Calculated properties

When P at the S position (P(S)) (site 3 of 3) in ordered SnS1.5Se0.5 (P3m1, No. 156) (1 in 12) is calculated with HSE06, the calculated widest gap near the Fermi level is 0.382 eV, the calculated gap between filled and empty levels is 0.030 eV, the net spin moment of the cell is 1 μB and the largest spin moment on one atom is 0.236 μB.

When Bi2O2S (Fmmm, No. 69) is calculated with HSE06, the calculated widest gap near the Fermi level is 1.516 eV and the calculated gap between filled and empty levels is 1.516 eV.

We ran r2SCAN on Cd substituting for Sc in zinc-blende ScN (F-43m) (1 in 16) and found that its calculated widest gap near the Fermi level is 2.702 eV and its calculated gap between filled and empty levels is 0.000 eV. As measured, undoped ScN (Fm-3m) has a band gap of 0.9 eV.

We ran HSE06@PBE on Se at the S position (Se(S)) (4-fold site) in NaS2 (I-42d, No. 122) (1 in 16) and found that its calculated widest gap near the Fermi level is 2.938 eV and its calculated gap between filled and empty levels is 2.938 eV.